trigonal Ti₆In₂N (P-3m1); HSE06 hybrid DFT; unit cell volume 144.8 Å³; number of atoms in the cell 9; volume per atom 16.09 Å³
Ta2VN3 (P-62m); r2SCAN meta-GGA; unit cell volume (6 atoms) 64.92 Å³
tetragonal ordered In₀.₆Ga₀.₄P (P4/mmm); DFT (PBEsol); unit cell volume (10 atoms) 203.3 Å³
ferroelectric lithium metatantalate (R3c); DFT (PBE); unit cell volume (hexagonal axes) 327.7 Å³; number of formula units Z 6
tetragonal TiAu₂ (I4/mmm); DFT-LDA; unit cell volume 96.43 Å³; number of formula units Z 2
marcasite-type nickel diantimonide; r2SCAN meta-GGA; unit cell volume 126.8 Å³; number of atoms in the cell 6
monoclinic In₃Cu₅O₄ (P2); SevenNet-0 (machine-learned potential); unit cell volume 194.4 Å³; number of formula units Z 1; volume per atom 16.20 Å³
SnGe2O6 (P312); HSE06 hybrid DFT; unit cell volume 89.19 Å³; number of formula units Z 1
beta-Ti₃Au; r2SCAN meta-GGA; unit cell volume (Z = 2) 131.7 Å³; volume per atom 16.46 Å³
orthorhombic RbNaCuAs (Ama2); r2SCAN meta-GGA; unit cell volume (Z = 4) 428.1 Å³; volume per atom 26.76 Å³
Ga4Al2N4SbP (Cm); r2SCAN meta-GGA; unit cell volume (Z = 2) 351.2 Å³; volume per atom 14.63 Å³
orthorhombic SrCaMn₂O₆ (Pmn2₁); DFT (PBEsol); unit cell volume 208.4 Å³; number of atoms in the cell 20; volume per atom 10.42 Å³
cubic Th₄Ir₃ (I-43d); r2SCAN meta-GGA; unit cell volume (28 atoms) 706.7 Å³
trigonal ScInGeS (P3m1); r²SCAN+rVV10; unit cell volume 99.10 Å³; number of atoms in the cell 4
tetragonal Pt₂CuSn (I4/mmm); r2SCAN meta-GGA; unit cell volume (Z = 2) 124.0 Å³
monoclinic AuGaSe₂ (C2); DFT (PBEsol); unit cell volume (Z = 2) 184.6 Å³
hexagonal Ti₁₀Al₃Sb₃ (P-62m); r2SCAN meta-GGA; unit cell volume (Z = 1) 284.2 Å³
rhombohedral LuBiS₃ (R3c); r2SCAN meta-GGA; unit cell volume (hexagonal axes) 769.5 Å³; number of formula units Z 6
hexagonal ordered Ta₀.₅Nb₀.₅C (P-6); AM05; unit cell volume (12 atoms) 143.2 Å³; volume per atom 11.93 Å³
orthorhombic ZnIn₂TiN₄ (Pmn2₁); HSE06 hybrid DFT; unit cell volume 218.4 Å³; number of atoms in the cell 16
tetragonal CsSc₅AlTe₂ (P4/mmm); DFT (PBE); unit cell volume (Z = 1) 264.0 Å³
La3Pd6Zn2Al (P-3m1); r2SCAN meta-GGA; unit cell volume (12 atoms) 248.4 Å³
trigonal Sn₂GePb₅ (P3m1); HSE06 hybrid DFT; unit cell volume (8 atoms) 299.8 Å³
rock-salt strontium sulphide; PET-MAD-S 1.6+D3(BJ) (machine-learned potential); unit cell volume (Z = 4) 217.7 Å³; volume per atom 27.21 Å³